Calculated properties

PBEsol run on Pt3NiGe2Si2 [Pm] finished: unit cell volume (Z = 1) = 118.8 Å³
r2SCAN run on tetragonal CsLiBaH4 [I4mm, No. 107] finished: unit cell volume (Z = 2) = 268.2 Å³, volume per atom = 19.16 Å³